First-principles data

* Cs3ThU2Te6 [C2/m]: r2SCAN+rVV10 Th magnetic moment 0.17 Bohr magnetons, U magnetic moment 2.82 Bohr magnetons
* ZnCr2TiO6 [R3]: r2SCAN+U Ti magnetic moment 0.05 Bohr magnetons
* Y4AlBi [F-43m]: DFT-r2SCAN Al magnetic moment 0.05 Bohr magnetons
* NaCeZrS4 [Imma]: r2SCAN+rVV10 Ce magnetic moment 0.95 Bohr magnetons
* LiCeU2Se4 [P2/m]: DFT-r2SCAN Ce magnetic moment -1.00 Bohr magnetons
* MnF3 [Pm-3m]: r2SCAN+U Mn magnetic moment 3.47 Bohr magnetons [expt.: MnF3 (monoclinic, C2/c): ordered moment 4 μB (for Mn, neutron diffraction)]
* MnTaS4 [P2/m]: r2SCAN+rVV10 Mn magnetic moment 3.53 Bohr magnetons, Ta magnetic moment 0.16 Bohr magnetons
* Tl2Ca2PuO6 [C2/m]: DFT-r2SCAN Pu magnetic moment 2.05 Bohr magnetons
* K2Zn3AlF12 [R-3m]: DFT-r2SCAN Zn magnetic moment 0.13 Bohr magnetons
* GdPt4In [F-43m]: DFT-r2SCAN Gd magnetic moment 7.04 Bohr magnetons
* CoNiRh2 [P4/mmm]: DFT-r2SCAN Co magnetic moment 2.27 Bohr magnetons, Ni magnetic moment 0.94 Bohr magnetons, Rh magnetic moment 0.95 Bohr magnetons
* NiPd14Sb [Amm2]: DFT-r2SCAN Ni magnetic moment 1.07 Bohr magnetons
* InGa2NpCl6 [R3]: r2SCAN+rVV10 Np magnetic moment 3.68 Bohr magnetons
* TlMnPuCl6 [P-31c]: r2SCAN+U+rVV10 Mn magnetic moment 4.49 Bohr magnetons, Pu magnetic moment -4.70 Bohr magnetons, Cl magnetic moment 0.04 Bohr magnetons
* NaCrVSe4 [Pm]: DFT-r2SCAN Cr magnetic moment 2.82 Bohr magnetons, V magnetic moment 1.44 Bohr magnetons
* Y6FeBr10 [P-1]: r2SCAN+rVV10 Fe magnetic moment -0.82 Bohr magnetons
* Y5SnGe2 [I4/mcm]: DFT-r2SCAN Sn magnetic moment -0.06 Bohr magnetons
* CsK2CeBr6 [P21/c]: r2SCAN+U Ce magnetic moment 1.00 Bohr magnetons
* Ba8Ga2Ge [C2/m]: DFT-r2SCAN Ga magnetic moment -0.12 Bohr magnetons, Ge magnetic moment -0.12 Bohr magnetons
* Ag3PuCl6 [R-3]: r2SCAN+U Pu magnetic moment 4.73 Bohr magnetons
* MgTi2Co3 [P4/mmm]: DFT-r2SCAN Mg magnetic moment -0.08 Bohr magnetons, Ti magnetic moment -0.42 Bohr magnetons
* CoNi8Ir2 [C2/m]: DFT-r2SCAN Co magnetic moment 2.09 Bohr magnetons, Ir magnetic moment 0.57 Bohr magnetons
* La4Sn2Si [C2/m]: DFT-r2SCAN Si magnetic moment -0.03 Bohr magnetons
* Na3Tl3PuI8 [R-3m]: r2SCAN+U Pu magnetic moment 5.68 Bohr magnetons
* Hf6MnSe2 [P-62m]: DFT-r2SCAN Mn magnetic moment 2.07 Bohr magnetons
* Co5Ni6Rh [Cmmm]: DFT-r2SCAN Rh magnetic moment 0.86 Bohr magnetons
* ZrNbMn2 [P4/mmm]: DFT-r2SCAN Zr magnetic moment -0.67 Bohr magnetons, Nb magnetic moment -1.04 Bohr magnetons, Mn magnetic moment 3.21 Bohr magnetons
* Pb2UCl8 [C2/m]: r2SCAN+rVV10 U magnetic moment 1.86 Bohr magnetons
* Ca2YNpN4 [P2/m]: DFT-r2SCAN Np magnetic moment 1.89 Bohr magnetons
* CaFe2Ga [Pmma]: DFT-r2SCAN Ca magnetic moment -0.09 Bohr magnetons, Ga magnetic moment -0.09 Bohr magnetons
* V2Rh3Pt4 [C2/m]: DFT-r2SCAN V magnetic moment 0.72 Bohr magnetons
* RhTi4S8 [C2/m]: DFT-r2SCAN Rh magnetic moment 0.21 Bohr magnetons